formula & space group & theory & states at Fermi level with spin-orbit coupling [per eV per atom] \\
\hline
scandium iridium indium silicide Sc$_{3}$IrIn$_{3}$Si$_{2}$ & P$\bar{6}$2m & DFT-r2SCAN & 0.27 \\
Ca-In-Sn compound CaIn$_{6}$Sn & P4/mmm & DFT-r2SCAN & 0.45 \\